At the PET-OMat-S (machine-learned potential) level, Pb<sub>5</sub>S<sub>4</sub>Te (space group No. 166) shows a volume of the unit cell (hexagonal axes) of 858.4 Å³ and a number of formula units Z of 3.